DFT results

amorphous As₂₅Se₂₆Te₄₉; r²SCAN+rVV10 (remark: a learned potential made the glass; this method failed its lab check; its conductivities tend to be low); AF thermal conductivity at 300 K: 0.133 W/(m·K); coefficient of thermal diffusivity at 300 K: 0.109 mm²/s